First-principles data

With r2SCAN+rVV10, we obtain for barium tin antimonide (BaSn<sub>4</sub>Sb<sub>2</sub>) (R-3m) a principal EFG component V<sub>zz</sub> at the Ba site of 0.86 ×10²¹ V/m², an asymmetry parameter η of the Ba EFG tensor of 0.00, a Ba NQCC (absolute value) of 4.93 MHz, a highest NQR transition frequency for Ba of 2.47 MHz, a principal EFG component V<sub>zz</sub> at the Sb site of -0.62 ×10²¹ V/m² and an asymmetry parameter η of the Sb EFG tensor of 0.00.
With r2SCAN with HSE06 band edges, we obtain for O vacancy in IrP3O9 (P-1) (site 2i at 0.33 0.88 0.07) (remark: further charges may be stable) a zero-phonon line for hole capture in charge state -1 of 3.10 eV, a Franck–Condon relaxation energy on hole trapping by the -1 charge state of 1.62 eV, a ⟨ħω⟩ (h⁺ capture, initial q = -1) of 59 meV, a lower bound on the electron–phonon coupling strength (Huang–Rhys S) for hole capture at defect charge -1 of 27.4, a ΔE<sub>b</sub> (classical, nonradiative hole capture, q = -1) of 0.34 eV and an E<sub>em</sub> (radiative h⁺ capture, initial charge -1) of 1.48 eV.
Calculations on yttrium zirconium iron boride (YZrFe<sub>6</sub>B<sub>4</sub>) (Pmmm) with r2SCAN + SOC yield a local orbital moment on Y for spin quantisation along the a axis of -0.004 Bohr magnetons.
Calculations on (I<sub>2</sub>)(AsF<sub>6</sub>) (C2/m) with r2SCAN+rVV10 yield a ρ of 4.31 g/cc.
Calculations on MgCl<sub>2</sub>·10H<sub>2</sub>O (C2/m) with r2SCAN+rVV10 yield a principal EFG component V<sub>zz</sub> at the Mg site of -0.44 ×10²¹ V/m², an asymmetry parameter η of the Mg EFG tensor of 0.30, a Mg NQCC (absolute value) of 2.11 MHz, a highest NQR transition frequency for Mg of 0.622 MHz, a principal EFG component V<sub>zz</sub> at the Cl site of -1.76 ×10²¹ V/m² and an asymmetry parameter η of the Cl EFG tensor of 0.83.
Calculations on TiFeCoSi (F-43m) (on the lattice of CrFeCoSi) with PBEsol+SOC yield an electronic density of states near the Fermi level (within about 0.2 eV) of 0.510 states/eV per atom, a maximum spin magnetic moment on a single atom of 0.554 Bohr magnetons and a largest orbital moment magnitude on any atom of 0.008 Bohr magnetons.
Calculations on MnTi<sub>2</sub>GeO<sub>6</sub> (R3) with r2SCAN+U yield an average self-force constant of Mn of 95 N/m, an average self-force constant of Ti of 339 N/m, an average self-force constant of Ge of 155 N/m and an average self-force constant of O of 173 N/m.
Calculations on GdAg2Zn3 (P6/mmm) with r2SCAN yield a spectral position of the reflectivity minimum of 450 nm and a R<sub>min</sub> at the reflectivity dip of 37 %.
With PBEsol, we obtain for Cu4Zn5 (I4/mmm) (+1% biaxial strain in the (001) plane) a volume of 12.6 Å³/atom.
With r2SCAN+rVV10, we obtain for potassium sodium aluminum phosphide (KNa<sub>2</sub>AlP<sub>2</sub>) (Ibam) an energy offset between the first and second valence bands of 0.34 eV.
Calculations on ZnSbN (Cm) with r2SCAN+rVV10 yield a R at λ = 450 nm of 31 %, a R at λ = 550 nm of 34 %, a R at λ = 633 nm of 40 % and a R at λ = 650 nm of 41 %.
With r2SCAN, we obtain for barium calcium tungsten nitride (BaCa<sub>2</sub>WN<sub>4</sub>) (Pbca) an electron effective mass m<sub>n</sub>* (density of states) of 3.2 m0, an effective density of states in the conduction band at 300 K of 1.4e+20 cm⁻³, an energy difference between the first and second conduction bands of 0.00 eV, a valence-band hole effective mass of 6.9 m0, a hole density-of-states effective mass of 10 m0 and a valence band effective density of states N<sub>v</sub> at 300 K of 8.4e+20 cm⁻³.
With HSE06, we obtain for mercury telluride (HgTe) (P3<sub>2</sub>21) a computed E<sub>g</sub>^dir of 1.19 eV, a computed band gap including spin-orbit coupling of 0.91 eV and a computed E<sub>g</sub>^dir (with SOC) of 0.95 eV. In experiments on HgTe (F-43m), the band gap is 0.0 eV (300 K). In experiments on HgTe (phase not stated), the band gap is 0.0 eV (zero-gap material).
Calculations on barium copper cadmium sulfide (Ba<sub>2</sub>Cu<sub>2</sub>Cd<sub>2</sub>S<sub>5</sub>) (C2/m) with r2SCAN yield a highest lattice vibrational frequency of 306 cm^-1, a highest Γ-point LO phonon wavenumber of 306 cm^-1, an average phonon frequency of 153 cm^-1, a Debye temperature θ<sub>D</sub> from the average phonon frequency of 294 K, a largest gap in the vibrational density of states (VDOS) of 23 cm^-1 and a zero-point energy correction of 28.5 meV/atom.
With r2SCAN, we obtain for the Ta-Mn-Fe compound Ta<sub>3</sub>Mn<sub>2</sub>Fe (P4/mmm) a bulk modulus K of 241 GPa.
With PBEsol, we obtain for ZnSnAsP (I2<sub>1</sub>2<sub>1</sub>2<sub>1</sub>) (uniaxial strain ε = +2.4% along [100]) (remark: doubtful: the gap is so narrow that the bands may be inverted) a m<sub>h</sub>* (harmonic average over directions) of 0.056 m0.
With Boltzmann equation in r2SCAN, we obtain for calcium tin oxide (Ca<sub>6</sub>SnO<sub>8</sub>) (Fm-3m) a wave-like tunneling fraction of the lattice thermal conductivity at 300 K from the Boltzmann transport equation with r2SCAN of 4.38 %, a κ<sub>L</sub>,max/κ<sub>L</sub>,min at 300 K (r2SCAN, BTE) of 1.00, a minimum principal component of κ<sub>ph</sub>(300 K) from the BTE at the r²SCAN level of 8.66 W/mK, a mean phonon Γ/ω (r2SCAN, 300 K) of 1.7 % and an average lattice thermal conductivity at 300 K from the Boltzmann transport equation with r2SCAN of 8.66 W/mK.
With r2SCAN, from the optical spectrum, we obtain for lithium hafnium nitride (Li<sub>2</sub>Hf<sub>3</sub>N<sub>4</sub>) (R-3m) a free-carrier plasma frequency ω<sub>p</sub> of 4.92 eV.
Calculations on Mn<sub>6</sub>Si<sub>2</sub>B (P-62m) with r2SCAN yield an E<sub>form</sub> of -0.31 eV per atom.
With r2SCAN, we obtain for gallium chromium sulfide (GaCrS<sub>3</sub>) (C2/c) a specific heat at constant volume at 298 K of 0.503 kJ/(kg K).
Calculations on cubic GaP(110)/orthorhombic CaBr<sub>2</sub>(110) with r2SCAN+rVV10 yield an ideal work of separation of 0.29 J/m2, a minimum interfacial distance of 2.52 Å and an interface dipole potential of -0.16 eV.
Calculations on Na3TaF8 (C2/c) with r2SCAN yield a Ta 5d electron count per atom (filled states) of 2.0, a barycentre of the filled part of the Ta 5d band referenced to the valence band edge E<sub>v</sub> of -3.63 eV, a F 2p electron count per atom (filled states) of 5.6 and a barycentre of the filled part of the F 2p band referenced to the valence band edge E<sub>v</sub> of -1.77 eV.
With r2SCAN, we obtain for the (130) facet of rubidium thorium molybdenum oxide (Rb<sub>2</sub>ThMo<sub>3</sub>O<sub>12</sub>) (C2/c) a surface energy of 0.30 J/m2.
With r2SCAN+U, we obtain for MnCr2VO8 (Cmmm) an imaginary dielectric function ε<sub>2</sub> (interband only) at 0.5 eV of 1.7, an imaginary dielectric function ε<sub>2</sub> (interband only) at 0.75 eV of 4.6, an imaginary dielectric function ε<sub>2</sub> (interband only) at 1 eV of 5.4, an imaginary dielectric function ε<sub>2</sub> (interband only) at 1.25 eV of 5.2, an imaginary dielectric function ε<sub>2</sub> (interband only) at 1.5 eV of 5.0 and an imaginary dielectric function ε<sub>2</sub> (interband only) at 2 eV of 4.8.
With LDA, we obtain for the Rh-Cu-Al compound Rh<sub>2</sub>CuAl<sub>3</sub> (Cmmm) (remark: doubtful: it includes the strain energy of another functional's geometry) an E<sub>form</sub> of -0.79 eV per atom.
With r2SCAN, we obtain for nickel thallium phosphide (Ni<sub>2</sub>TlP<sub>2</sub>) (I4/mmm) an E<sub>form</sub> of -0.28 eV per atom.
With r2SCAN, we obtain for ScNi7 (Fm-3m) a volume dependence of the magnetic moment, ∂ln m/∂ln V of 1.69 and a B of 180 GPa.
With r2SCAN, we obtain for the Ca-Pt-Au-Ga compound CaPtAu<sub>2</sub>Ga<sub>4</sub> (R-3m) a maximum ρλ over the transport axes of 76.3 ×10⁻¹⁶ Ω m².
With DD-RSH-CAM, we obtain for a Se vacancy in TeSe<sub>5</sub> (C2) (4c site (0.11, 0.61, 0.34)) a (2+/1+) double donor level above the valence band of 0.28 eV, a (2+/1+) double donor level below the conduction band of 1.07 eV, a (1-/2-) double acceptor level above the valence band of 0.85 eV and a (1-/2-) double acceptor level below the conduction band of 0.50 eV.
Calculations on CB electrons in C<sub>6</sub>H<sub>4</sub>CdN<sub>4</sub>S<sub>2</sub> (P2<sub>1</sub>/m) with r2SCAN + SOC (remark: The electrons are so heavy that they may hop rather than move in bands, which the calculation assumes) yield an absolute Seebeck coefficient S(T = 900 K) at doping level N = 1e+18 cm⁻³ of -774 uV/K, an absolute Seebeck coefficient S(T = 900 K) at doping level N = 1e+19 cm⁻³ of -575 uV/K, an absolute Seebeck coefficient S(T = 900 K) at doping level N = 1e+20 cm⁻³ of -376 uV/K and an absolute Seebeck coefficient S(T = 900 K) at doping level N = 1e+21 cm⁻³ of -172 uV/K.
Calculations on C<sub>22</sub>H<sub>20</sub>F<sub>12</sub>HgN<sub>4</sub>P<sub>2</sub> (P-1) with r2SCAN+rVV10 shifted to the HSE06 gap yield a long-wavelength limit of the optical refractive index n<sub>∞</sub> of 1.70, an electronic dielectric constant of 2.89, a n(589 nm) of 1.73, a birefringence in the long-wavelength limit of 0.178, a birefringence (λ = 589 nm) of 0.201 and an Abbe number (ν<sub>d</sub>) of 29.
Calculations on Ga<sub>7</sub>P<sub>2</sub>As<sub>4</sub>Sb (R3m) with PBEsol (remark: without LO-TO splitting) yield a highest phonon wavenumber at q = 0 (without LO–TO splitting) of 355 cm^-1.